According to r²SCAN, cubic TiVRhIn (space group #216) has a magnon energy bandwidth of 231 meV.